Simulation summary

Ge3Si (Cm) was studied in GFN1-xTB (tight binding), where its unit cell volume equals 189.9 Å³ and its number of formula units Z equals 2. Co6O7(OH)5 (P21/m) was studied in r2SCAN+U, where its volume of the conventional unit cell equals 343.2 Å³ and its number of atoms in the cell equals 46. Within r²SCAN, MoTa2Nb4 (C2/m) is found to have a volume of the unit cell (Z = 2) of 247.0 Å³. Within MACE-MPA-0 (machine-learned potential), NbNi7 (Fm-3m) is found to have a volume of the conventional unit cell of 376.6 Å³, a number of atoms in the cell of 32 and a volume per atom of 11.77 Å³. Within PBE, rock-salt SnSe (Fm-3m) is found to have a conventional cell volume of 221.3 Å³, a number of formula units Z of 4 and a volume per atom of 27.67 Å³. Within SevenNet-0 (machine-learned potential), Pt6InAl (P4/mmm) is found to have a unit cell volume of 127.6 Å³, a number of formula units Z of 1 and a volume per atom of 15.95 Å³. Within PBE, Ce3HfO8 (P4/mmm) is found to have a conventional cell volume of 154.5 Å³ and a number of formula units Z of 1. SrTiF6 (P42/mcm) was studied in r²SCAN, where its unit cell volume equals 224.0 Å³ and its number of formula units Z equals 2. HfTa2ZrSi4 (Pmm2) was studied in r²SCAN, where its cell volume (8 atoms) equals 135.0 Å³. Within r²SCAN, WAs2 (Cmc21) is found to have a volume of the unit cell (12 atoms) of 205.2 Å³ and a volume per atom of 17.10 Å³. ZnGa2S2Te2 (C2) was studied in LDA, where its unit cell volume equals 343.3 Å³ and its number of formula units Z equals 2. LiCrSe2 (R-3m) was studied in SevenNet-l3i5 (machine-learned potential), where its unit cell volume (hexagonal axes, 12 atoms) equals 225.1 Å³. beta-ZrSi was studied in SOGGA, where its cell volume equals 137.1 Å³, its number of formula units Z equals 4 and its volume per atom equals 17.13 Å³. Within PBEsol, Mg4HfGeO8 (F-43m) is found to have a volume of the conventional unit cell (Z = 4) of 604.3 Å³ and a volume per atom of 10.79 Å³. AsHS2 (Pna21) was studied in PBEsol, where its volume of the unit cell (16 atoms) equals 293.8 Å³. Ag2GeSSe2 (Cmc21) was studied in r2SCAN+D3(BJ)-ATM, where its unit cell volume equals 576.4 Å³ and its number of formula units Z equals 4. Sc5CoNi4 (P4/mmm) was studied in PBEsol, where its cell volume (10 atoms) equals 150.9 Å³. C2H6Cd (P21/c) was studied in PET-OMat-S+D3(BJ) (machine-learned potential), where its cell volume (Z = 4) equals 368.8 Å³ and its volume per atom equals 10.24 Å³. Within PBEsol, Sr3Ag2Mg2P4 (P-3m1) is found to have a conventional cell volume of 249.3 Å³ and a number of atoms in the cell of 11. Ga4AsN3 (P-43m) was studied in PBEsol+D3, where its unit cell volume equals 112.3 Å³ and its number of formula units Z equals 1. YAu2Al (P63/mmc) was studied in r²SCAN, where its cell volume V (Z = 2) equals 160.5 Å³ and its volume per atom equals 20.06 Å³. Within r²SCAN, CoPd4In (Cmmm) is found to have a volume of the conventional unit cell (Z = 2) of 182.2 Å³. Zr2MoO4(PO4)2 (Pbcn) was studied in r²SCAN, where its cell volume (Z = 4) equals 1074 Å³. Sr2BN2Br (R-3m) was studied in optB86b-vdW, where its unit cell volume (hexagonal axes) equals 385.9 Å³ and its number of formula units Z equals 3.